Simulation summary

spherocobaltite (CoCO₃) | optB86b-vdW | cell volume V (hexagonal axes, Z = 6): 276.6 Å³ | volume per atom: 9.220 Å³
Nb6CN2 (space group P-31m) | MS-PBEl | unit cell volume: 122.3 Å³ | number of formula units Z: 1
cubic antiperovskite Ca₃SiO | HSE12s | unit cell volume: 104.2 Å³ | number of atoms in the cell: 5 | volume per atom: 20.83 Å³
Al₅B₂P₅As₂ (space group Imm2) | r2SCAN | conventional cell volume (28 atoms): 516.7 Å³
Ta₂ZrTiSi₂ (space group C2/m) | r2SCAN+rVV10 | unit cell volume: 197.3 Å³ | number of formula units Z: 2 | volume per atom: 16.44 Å³
Sr2MnSeO6 (space group I4/m) | r2SCAN (remark: not the ground state) | cell volume V: 235.9 Å³ | number of formula units Z: 2
Ca₂MgSe₃ (space group Immm) | r2SCAN | unit cell volume: 291.6 Å³ | number of atoms in the cell: 12
Cs₂AuInBr₆ (space group Fm3̄m) | PBE | cell volume: 1397 Å³ | number of atoms in the cell: 40 | volume per atom: 34.92 Å³